Simulation summary

Formula; Symmetry; Theory; Calculated minimum direct band gap [eV]
NpTeO6; R-3; HSE06 hybrid DFT; 2.92
CaGeIrO5; C2/c; HSE06 hybrid DFT; 1.57
LiBiSeI2; P3m1; r2SCAN+D4; 1.33
Cs3MnF6; I4/mmm; HSE06 hybrid DFT; 3.55